DFT results

| Crystal | Space group | Functional | Result |
|---|---|---|---|
| Ba16Ru3O20 | Immm | r2SCAN | volume of the unit cell 1500 Å³; number of formula units Z 2; volume per atom 19.23 Å³ |
| Rb2Pt3S4 | Fmmm | SevenNet-0 (machine-learned potential) | volume of the unit cell 971.2 Å³; number of formula units Z 4; volume per atom 26.98 Å³ |
| ErCr4Ga4Al4 | I4/mmm | r2SCAN | volume of the unit cell (Z = 2) 413.1 Å³ |
| La4Pd3Sn | Pmm2 | r2SCAN+rVV10 | volume of the unit cell (8 atoms) 215.8 Å³ |
| A15 Nb3Ir | - | rMS-RPBEl | volume of the unit cell 135.4 Å³; number of formula units Z 2 |
| BaBi2O4 | P21/m | r2SCAN | volume of the unit cell (Z = 2) 268.4 Å³ |
| Ba8Y4CuW3O24 | I4/mmm | r2SCAN+U+rVV10 | volume of the unit cell 1186 Å³; number of atoms in the cell 80 |
| YTaN2O | Pmc21 | MACE-MPA-0 (machine-learned potential) | volume of the unit cell 131.8 Å³; number of formula units Z 2 |
| ScPd | Pm-3m | PBE+D3 | volume of the unit cell (2 atoms) 34.86 Å³ |
| Ca2PtGeSi2 | Fmmm | r2SCAN | volume of the unit cell 1017 Å³; number of atoms in the cell 48 |
| Au3InPb | P-3m1 | r2SCAN+rVV10 | volume of the unit cell 223.8 Å³; number of formula units Z 2; volume per atom 22.38 Å³ |
| Ti4ON4 | I4/m | PBEsol | volume of the unit cell (18 atoms) 177.3 Å³ |